Computed values

DFT-r2SCAN run on Au4MnSc (P4/mmm, tetragonal) (remark: metallic, and in good metals electrons carry most of the heat) finished: bulk over shear modulus = 3.19, longitudinal sound speed = 3.63 km/s, transverse sound speed = 1.71 km/s, mean sound speed = 1.92 km/s, Debye temperature = 220 K, minimum lattice thermal conductivity = 0.58 W/(m K)